1. Nb2CoIr [No. 123]: BEEF-vdW atomic volume 15.2 Å^3/atom
2. Bi3InTe6 [No. 160], conduction electrons: HSE06 + spin-orbit coupling Seebeck coefficient at 900 K and a carrier concentration of 1e+19 cm⁻³ -82 μV/K, Seebeck coefficient at 900 K and a carrier concentration of 1e+20 cm⁻³ -129 μV/K
3. La3AlVSe7 [No. 173]: r2SCAN+rVV10 and HSE06 stiffness matrix element C11 91.2 GPa, stiffness matrix element C12 26.1 GPa, stiffness matrix element C13 46.2 GPa, stiffness matrix element C33 62.6 GPa, stiffness matrix element C44 34.2 GPa
4. amorphous HfO2, F on O's site, mean over sites, Fermi level at the valence band's top, against F2 molecules and O2 molecules: HSE06 (remark: this method failed its lab check; a learned potential made the glass) formation energy of the +1 charge state -3.49 eV, formation energy of the -1 charge state 6.14 eV
5. Ni2InSn2 [P3m1]: PET-OMat-S (machine-learned potential) atomic volume 18.7 Å^3/atom
6. SrPdAgSn2 [No. 119]: r2SCAN lightness in the CIE L*a*b* color space 70, a* (CIELAB colour) 10, colour coordinate b* -7, C* 12
7. Ga7PAs6 [No. 119]: MACE-MPA-0 (machine-learned potential) atomic volume 23.2 Å^3/atom
8. Sr4Al5SiAsO12 [No. 82]: r2SCAN total magnetic moment per atom 0.00 μB/atom